Crystal & Space group & Functional & Result \\
\hline
MnAu$_3$ & P6$_3$/mmc & r2SCAN & unit-cell volume 136.3 Å³; number of formula units Z 2; volume per atom 17.04 Å³ \\
LiMgPdPb & F$\bar{4}$3m & r2SCAN & unit-cell volume (16 atoms) 287.2 Å³ \\